Calculations on the (100) surface of NaPrTe2 (Fd-3m) (ending in NaPrTe2 over NaPrTe2) with r²SCAN+rVV10 yield a perpendicular relaxation of the outermost praseodymium atoms away from the slab's central plane of -0.20 angstrom and a perpendicular relaxation of the outermost sodium atoms away from the slab's central plane of -0.03 angstrom. Calculations on the (010) surface of vanadyl molybdate (VMoO5) (No. 8) (9.3 Å film) with DFT-HSE06 (remark: doubtful: it includes the strain energy of another functional's geometry) yield a surface energy γ of 0.7 J/m^2. With r²SCAN+rVV10, we obtain for tin dichloride difluoride (SnCl2F2) (No. 15) a ρ_calc of 3.42 g cm⁻³, an E_hull (compound itself excluded from the hull) of 32 meV per atom and a cohesive energy of the solid of 3.51 eV per atom. When YCuO2 (phase not stated) is measured, the optical gap is 3.5 eV. Calculations on 2H-YCuO2 (P63/mmc) with optB88-vdW yield a theoretical band gap of 2.8 eV. With DFT-r2SCAN, we obtain for half-Heusler NiMnSb (No. 216) a manganese 3d occupation number per atom of 5.6, a Mn 3d-band center vs. EF (occupied states) of -3.02 eV, a nickel 3d occupation number per atom of 9.0, a Ni 3d-band center vs. EF (occupied states) of -2.18 eV, an antimony 5s occupation number per atom of 1.7 and a Sb 5s-band center vs. EF (occupied states) of -10.16 eV. Calculations on Al3Ga2Ti (No. 115) with r²SCAN+D3(BJ)-ATM yield a density of states within about 0.4 eV of the Fermi energy of 0.416 states/eV per atom. Calculations on Ba5LaPt4 (C2/m) with DFT-r2SCAN yield a reflectance at 450 nm of 29 %, a reflectance at 550 nm of 27 %, a reflectance at 633 nm of 40 % and a reflectance at 650 nm of 41 %. With DFT-r2SCAN, we obtain for Ni6MgLa12 (No. 204) a C_abs/V of a small sphere in water (400–700 nm) of 19 μm²/μm³ and a C_abs/V of a small sphere in water (700–1350 nm) of 4.5 μm²/μm³. With vdW-DF-cx, we obtain for a Zn(In) center (site 1 of 2) in In3Ca2 (No. 43) (1 in 18) (remark: doubtful: it includes the strain energy of another functional's geometry) a ΔE_sub of 0.6 eV. Calculations on AuK2AsI6 (No. 146) with r²SCAN+rVV10 yield a Bader volume averaged over K sites of 24.0 Å3, a Bader volume averaged over Au sites of 30.9 Å3, a Bader volume averaged over As sites of 18.9 Å3 and a Bader volume averaged over I sites of 47.9 Å3. With DFT-r2SCAN, we obtain for Ni12Mn3Sb (No. 123) a theoretical band gap of 0.0 eV. With r²SCAN+rVV10, we obtain for SnScRbCl6 (No. 149) a nearest-neighbour bond length d(Sc–Cl) of 2.50 angstrom, a nearest-neighbour bond length d(Sn–Cl) of 2.82 angstrom and a nearest-neighbour bond length d(Rb–Cl) of 3.23 angstrom. Calculations on the (311) surface of rock-salt CdS (Fm-3m) (ending in half a plane of S over Cd) with DFT-r2SCAN yield a perpendicular relaxation of the outermost sulfur atoms away from the slab's central plane of 0.16 angstrom. Calculations on Zn2Ni9Zr (No. 123) with DFT-r2SCAN yield a reflectance at 450 nm of 54 %, a reflectance at 550 nm of 64 %, a reflectance at 633 nm of 68 % and a reflectance at 650 nm of 69 %. With DFT-r2SCAN, we obtain for AuMn2S4 (No. 227) a main component Vzz of the EFG tensor at Mn of -0.98 ×10²¹ V/m², a η of the EFG at Mn of 0.00, a Mn NQCC (absolute value) of 7.79 MHz, a Mn NQR frequency ν_NQR (highest line) of 2.34 MHz, a main component Vzz of the EFG tensor at Au of 0.00 ×10²¹ V/m² and a main component Vzz of the EFG tensor at S of 3.42 ×10²¹ V/m². Calculations on Sr6ScCrB6O18 (No. 148) with r²SCAN+U and HSE06 yield a maximum polar LO phonon wavenumber of 1349 1/cm. Calculations on RhTa2Ti2 (No. 139) with DFT-r2SCAN yield a Ti-3d N(EF) per eV per Ti atom of 0.91, a Ta-5d N(EF) per eV per Ta atom of 0.97 and a Rh-4d N(EF) per eV per Rh atom of 0.40. Calculations on TiScAs2 (No. 166) with DFT-r2SCAN yield a main component Vzz of the EFG tensor at Sc of 0.43 ×10²¹ V/m², a η of the EFG at Sc of 0.00, a Sc NQCC (absolute value) of 2.29 MHz, a Sc NQR frequency ν_NQR (highest line) of 0.491 MHz, a main component Vzz of the EFG tensor at Ti of -1.11 ×10²¹ V/m² and a η of the EFG at Ti of 0.00. Calculations on the (001) surface of WV (No. 65) with DFT-r2SCAN yield a surface energy γ of 3.2 J/m^2. With r²SCAN and r²SCAN+rVV10, we obtain for bismuth oxyiodate (BiO(IO3)) (No. 29) an index of refraction for a-polarized light of 2.352, a refractive index for polarisation parallel to the b-axis of 2.228 and a n (E ∥ c) of 2.350. With DFT-r2SCAN, we obtain for Li2MgRhO4 (P2/m) a C_abs/V of a small sphere in water (400–700 nm) of 7.8 μm²/μm³ and a C_abs/V of a small sphere in water (700–1350 nm) of 2.5 μm²/μm³. Experimentally, unstrained PuCl3 (hexagonal, P63/m) has a = 7.394, c = 4.243 Å and a density of 5.7 g/cm³ (293 K). With DFT-PBEsol, we obtain for PuCl3 (P63/m) (+3% biaxial strain in the (0001) plane) a unit-cell parameter a of 7.506 angstrom, a c-axis length of 4.049 angstrom, a ρ_calc of 5.890 g cm⁻³, an average nearest-neighbor distance of 2.817 angstrom, a shortest bond length from Pu to its first coordination sphere of 2.817 angstrom and a maximum first-shell Pu–neighbour separation r_max of 2.961 angstrom. Calculations on a Si(Al) center in Al6C3N2 (No. 166) (site 6c at 0 0 0.19, in the growth that favours it most) with r²SCAN with HSE06 band edges (remark: further charges may be stable; Its formation energy is below zero at every Fermi level, so either the crystal takes up this defect in bulk, or a competing phase that would limit it isn't listed) yield a defect formation energy at mid-gap of -1.11 eV. With DFT-HSE06, we obtain for Sr3Fe2PtO9 (P-3m1) a theoretical band gap of 0.0 eV.